Computed values

monoclinic O3 Os1 Sr1 (C2/m, monoclinic) | MACE-MPA-0 (machine-learned potential) | mean atomic volume 15.8 Å³ per atom
TixHf1−xB2 (x = 0.5) (P6/mmm, hexagonal), random-alloy phase | r²SCAN | mean atomic volume 9.2 Å³ per atom